Within r2SCAN meta-GGA, HfP4Sr2U [P2/m] is found to have a shortest Hf–P bond length of 2.68 angstrom, a shortest U–P bond length of 2.78 angstrom and a shortest Sr–P bond length of 3.02 angstrom.
Within r²SCAN+rVV10 with HSE06 band edges, Re on W's site in WMoSe4 [P-6m2] is found to have a (+/0) defect level above the top of the valence band of 1.07 eV and a (+/0) defect level below the bottom of the conduction band of 0.35 eV.
Within r2SCAN meta-GGA, Cs-I is found to have an energy above hull (E_hull) of 0.0 meV atom⁻¹, a cohesive energy per atom of 0.68 eV/atom and a crystal density of 1.79 g/cm^3. In experiments on it, the cohesive energy is 76 kJ/mol, or 0.788 eV per atom (atomisation enthalpy) and the density is 1.88 g/cm³ (bcc, 293 K).
BiSeCl [Pnma] was studied in r²SCAN+rVV10, where its energy above hull (E_hull) equals 0.0 meV atom⁻¹, its cohesive energy per atom equals 3.01 eV/atom, its crystal density equals 6.74 g/cm^3 and its formation enthalpy with spin-orbit coupling equals -0.723 eV/atom.
Co3LaO6 [C2/m] was studied in r²SCAN+U, where its elastic tensor component C46 equals 25.8 GPa.
a HoAs (100)/InI (111) Schottky contact was studied in r²SCAN+rVV10 with HSE06 band edges (remark: this method failed a lab check: a barrier's change between two metals on one substrate; 4f levels left out), where its n-type Schottky barrier height equals 0.81 eV and its p-type Schottky barrier height equals 0.61 eV.
Within WC, CaCl4Na2 [Cmmm] is found to have an orientationally averaged effective hole mass (harmonic average) of 2.464 m_0.
Within r2SCAN meta-GGA, Na2Er2B2TeO10 [P21/c] is found to have an effective mass of electrons at an angle of 4° to the normal of the ab plane of 0.58 m_0, a b-axis electron effective mass of 0.67 m_0 and an electron effective mass in a direction tilted 4 degrees from the a axis of 0.94 m_0.
An As self-interstitial (As_i) in As2HfO7 [P2_1/c] was studied in DD-RSH-CAM (remark: further charges may be stable), where its (0/-) defect level above the top of the valence band equals 5.57 eV, its (0/-) defect level below the bottom of the conduction band equals 3.31 eV, its (-/2-) defect level above the top of the valence band equals 6.94 eV, its (-/2-) defect level below the bottom of the conduction band equals 1.94 eV, its (2-/3-) defect level above the top of the valence band equals 8.16 eV and its (2-/3-) defect level below the bottom of the conduction band equals 0.71 eV.
Within r²SCAN+rVV10, Cl5FK2Re [I4mm] is found to have a n(F 2p) per atom summed over filled states of 5.6 and a centroid of the occupied F 2p PDOS (E_VBM = 0) of -4.54 eV.
Within DFT (PBEsol), AlNNb2 [R-3m] is found to have a ΔHf of -0.7 eV/atom.
KS2Y [R-3m] (cell parameters taken from KLaS2) was studied in DFT (PBEsol), where its bulk elastic modulus equals 27 GPa.
Ca2ZnPtO6 [P21/c] was studied in r2SCAN meta-GGA, where its elastic tensor component C46 equals 2.3 GPa.
Br2Ca2Se [P-3m1] was studied in r²SCAN + SOC, where its spin-orbit split-off energy equals 0.38 eV, its spin-orbit-induced spin splitting in the valence band equals 0.00 meV, its spin-splitting coefficient αVB equals 0.00 eV Å, its conduction-band spin splitting Δc equals 0.00 meV and its linear spin-splitting coefficient of the conduction band equals 0.00 eV Å.
Within r2SCAN meta-GGA, CoPaS3Tl [Cmcm] (remark: may be too low, without LO-TO splitting) is found to have a max. phonon frequency of 319 cm⁻¹.
Within r²SCAN+rVV10, non-crystalline arsenic-tellurium (38 at.% As and 62 at.% Te) (remark: a learned potential made the glass) is found to have a harmonic specific heat at 100 K of 0.184 J/(g K), a harmonic specific heat at 150 K of 0.207 J/(g K), a harmonic specific heat at 200 K of 0.217 J/(g K), a harmonic specific heat at 250 K of 0.222 J/(g K), a harmonic specific heat at room temperature of 0.225 J/(g K) and a harmonic specific heat at 400 K of 0.228 J/(g K).
Within r2SCAN meta-GGA, a random alloy of ScInSi2O7 [C2/m] is found to have an atomic volume of 12 A^3/atom.
Within r²SCAN+rVV10, BaPd2Sb2 [I4/mmm] is found to have a spectral width of the hyperbolic regime of 0.00 eV and an average interband dielectric loss factor ε″ over the 800–2500 nm band of 10.
Within r2SCAN meta-GGA, Al3Gd3Ge2Rh [P-62m] is found to have a real part ε1 of the complex permittivity for 633 nm light of 8.5 and an imaginary permittivity ε″ at 633 nm of 20.
The (10-10) surface of Ca2Mg3Ag [P63/mmc] (10.5 Å film) was studied in DFT-LDA, where its WF equals 3.2 eV.
RaGaAtO6 [P312] was studied in r2SCAN meta-GGA, where its non-SOC r2SCAN band gap equals 1.53 eV.
Within r2SCAN meta-GGA, GaMoTi2 [P4/mmm] is found to have a ρλ figure of merit along the worst transport axis of 17.7 ×10⁻¹⁶ Ω m².
Within r2SCAN meta-GGA, the (010) surface of GaOF [Cmmm] is found to have a specific surface energy of 0.3 J/m².
Within r²SCAN+rVV10, GeRb4Se6Si [Cm] is found to have a conduction-band density-of-states effective mass of 1.3 m_0, a Nc at room temperature of 3.5e+19 cm⁻³, an energy separation to the next conduction band of 0.98 eV, a hole effective mass of 2.2 m_0, a hole DOS mass mdh of 2.1 m_0 and a valence-band effective DOS at room temperature of 7.5e+19 cm⁻³.
Co2Hf2N5Nb [P1] was studied in r2SCAN meta-GGA, where its ΔHf equals -1.1 eV/atom.
a SrO (100)/InSe (0001) (P6_3/mmc) junction was studied in r²SCAN+rVV10, where its work of separation per unit area equals 0.342 J/m², its minimum distance across the interface d_min equals 3.35 angstrom and its interface dipole potential equals -0.553 eV.
Li2AgRuCl8 [P2/m] was studied in r²SCAN shifted to the HSE06 gap, where its energy at which direct absorption first reaches 10 per micrometre equals 1.48 eV and its ideal solar cell efficiency η (thickness L = 0.5 μm, direct absorption) equals 27.4 %.
Within HSE06 + SOC, positive charge carriers (holes) in stannite-type Cu2S4SiZn is found to have a Seebeck coefficient at 600 K and a carrier concentration of 1e+18 cm⁻³ of 678 μV/K, a Seebeck coefficient at 600 K and a carrier concentration of 1e+19 cm⁻³ of 481 μV/K, a Seebeck coefficient at 600 K and a carrier concentration of 1e+20 cm⁻³ of 290 μV/K and a Seebeck coefficient at 600 K and a carrier concentration of 1e+21 cm⁻³ of 146 μV/K.
Within RPBE, the (211) surface of Cu4P2Sc [P4_2/mnm] is found to have a RPBE-calculated hydrogen adsorption energy ΔE_H* of -0.40 eV.
Within r²SCAN+U, GaO4VZn [C2/m] is found to have an RMS atomic displacement (V, a axis, 298 K) of 0.062 angstrom, a root-mean-square displacement of vanadium atoms along b at 298 K of 0.060 angstrom, a root mean square atomic displacement (V, ∥ c, 298 K) of 0.064 angstrom, an RMS atomic displacement (O, a axis, 298 K) of 0.071 angstrom, a root-mean-square displacement of oxygen atoms along b at 298 K of 0.071 angstrom and a root mean square atomic displacement (O, ∥ c, 298 K) of 0.068 angstrom.
Within r2SCAN meta-GGA, Cu2In5Zr4 [P2/m] is found to have a density of states at the Fermi level of 0.68 per eV per atom.
Within r2SCAN meta-GGA, FeNi3Pd3Pt [Pmm2] is found to have an atomic volume of 13 A^3/atom.